Simulation summary

DFT (r2SCAN) predicts that a (213̄0)-oriented Rb₂PdC₂ surface (#164) (top layer Rb, then PdC₂) has a position of filled surface states above the valence band edge of 0.79 eV and an average surface stress (fxx + fyy)/2 (positive in tension) of 0.2 N/m. In experiments on N2 (solid) at ambient pressure, the refractive index is 1.22 (at 488 nm, 60 K). HSE06+BSE gives N (C2/m) (at 1.5 GPa) an exciton binding energy (lowest direct state) of 5.520 eV, an E_opt (first bright exciton) of 7.537 eV and a n(589 nm) with excitonic effects of 1.471. r²SCAN+rVV10 predicts that Li(NH₃)BH₄ (#19) has a bulk modulus B0 of 11 GPa. DFT (r2SCAN) predicts that La2NiGa6 (Fm-3m) has a La 5d partial density of states at the Fermi level per eV per La atom of 0.46, a La 4f partial density of states at the Fermi level per eV per La atom of 0.10, a Ni 3d partial density of states at the Fermi level per eV per Ni atom of 0.44, a Ga 4s partial density of states at the Fermi level per eV per Ga atom of 0.052 and a Ga 4p partial density of states at the Fermi level per eV per Ga atom of 0.18. DFT (r2SCAN) gives Cu₂ScSe₃ (#12) a Cu 3d partial density of states at the Fermi level per eV per Cu atom of 0.46, a Sc 3d partial density of states at the Fermi level per eV per Sc atom of 0.21 and a Se 4p partial density of states at the Fermi level per eV per Se atom of 0.58. r²SCAN+rVV10 with HSE06 band edges gives the GaSb (110)/SrV₂O₆ (001) heterointerface a hole barrier from GaSb into SrV₂O₆ of 3.25 eV and an electron barrier from SrV₂O₆ into GaSb of -0.342 eV. DFT (r2SCAN) predicts that Ba2CmO4 (Pbam) has a hole effective mass along the c axis of 1.9 m_0 and a hole effective mass along a of 6.0 m_0. r²SCAN+rVV10 gives the 121Sb Mössbauer spectrum of BaRhAuSb2 (P4/nmm) an average Mössbauer isomer shift (IS) referenced to InSb of 0.67 mm/s. DFT (r2SCAN) gives MnCoNi₂Al₂ (#123) an elastic shear modulus of 85 GPa and an E of 217 GPa. r²SCAN+rVV10 predicts that C15H11AgCl3N5O3 (P-1) has an effective mass of holes at an angle of 2° to [11̄0] of 22 m_0. r²SCAN with HSE06 band edges gives Gaᵢ in zinc blende GaAs (#216) (under the most favorable growth conditions for the defect) (remark: further charges may be stable) a formation energy (charge +2, Fermi level at VBM) of 2.20 eV, a formation energy (charge +1, Fermi level at VBM) of 2.00 eV and a formation energy (charge 0, Fermi level at VBM) of 3.35 eV. HSEsol predicts that C₁₈H₁₆S₂ (#14) (at p = 1.5 GPa) has a calculated bandgap energy of 3.27 eV.